Compound	Space group	Functional	Result
α-CuV₂O₆	-	r2SCAN+rVV10	unit cell volume (Z = 1) 96.03 Å³; volume per atom 10.67 Å³
NbTa	Cmmm, No. 65	PBEsol	unit cell volume (4 atoms) 70.92 Å³; volume per atom 17.73 Å³
rock-salt LiBr	Fm-3m	PBE0	cell volume V 164.6 Å³; number of formula units Z 4; volume per atom 20.58 Å³
Zr₄Al	I4/m, No. 87	r2SCAN-L	conventional cell volume (10 atoms) 216.5 Å³
BaFe₂PAs	I4mm, No. 107	PET-OMat-S (machine-learned potential)	unit cell volume (10 atoms) 191.5 Å³
Mn₄AlSi₃	R3, No. 146	r2SCAN	unit-cell volume (hexagonal axes, 24 atoms) 296.2 Å³
Ti2Fe2CoIrIn2	P-4m2	SevenNet-0 (machine-learned potential)	volume of the unit cell 117.9 Å³; number of formula units Z 1; volume per atom 14.74 Å³
Y3PSe2	P-3m1	r2SCAN	unit cell volume (6 atoms) 141.7 Å³; volume per atom 23.61 Å³
CsYCd₃Te₅	R3m, No. 160	r2SCAN	cell volume V (hexagonal axes, Z = 3) 1119 Å³
Fe₅PtZnNi₃	P4mm, No. 99	N12	cell volume 116.4 Å³; number of atoms in the cell 10
Pb₃S₂Cl₂	C2/m, No. 12	r2SCAN	conventional cell volume 451.4 Å³; number of formula units Z 2; volume per atom 32.24 Å³
TlHfS₂Cl	P2₁/m, No. 11	HSE06	unit-cell volume (Z = 2) 272.1 Å³
Lu4Bi3P	Pm-3m	PBE+D4	unit-cell volume 219.0 Å³; number of formula units Z 1
TlTaO₃	Pm-3m, No. 221	r2SCAN	volume of the unit cell 66.15 Å³; number of atoms in the cell 5
Mg2CrMoO8	Amm2	CHGNet 0.3.0 (machine-learned potential)	unit-cell volume 322.8 Å³; number of atoms in the cell 24
Cd₆SeSTe₄	P3, No. 143	PBE+D3(BJ)	volume of the unit cell (Z = 1) 385.5 Å³; volume per atom 32.12 Å³
YWN₃	P2₁/m, No. 11	PBEsol	cell volume (10 atoms) 153.8 Å³; volume per atom 15.38 Å³
CdCN₂	R-3m, No. 166	LDA	cell volume (hexagonal axes, Z = 3) 151.9 Å³
SrAl₂ThO₆	Fm-3m, No. 225	r2SCAN	volume of the conventional unit cell 424.4 Å³; number of atoms in the cell 40
rutile HfO2	P42/mnm	r2SCAN+rVV10	cell volume (6 atoms) 74.88 Å³; volume per atom 12.48 Å³
BaCeN₂	P6₃/mmc, No. 194	r2SCAN	unit cell volume (Z = 2) 147.4 Å³; volume per atom 18.43 Å³
chalcopyrite MgSiN₂	-	PET-OMat-S+D3(BJ) (machine-learned potential)	cell volume V (16 atoms) 168.6 Å³
Sr₂FePtO₆	R-3, No. 148	HSE06	cell volume (hexagonal axes, 30 atoms) 363.0 Å³
Cr₂(SO₄)₃	R-3, No. 148	vdW-DF2	unit cell volume (hexagonal axes) 1333 Å³; number of atoms in the cell 102